Computed values

Compound	Space group	Method	Theoretical E_gap [eV]
SrFe3Cr9O19	P63/mmc	HSE06	1.8
BaLa2CrN4	Cmcm	HSE06	0.3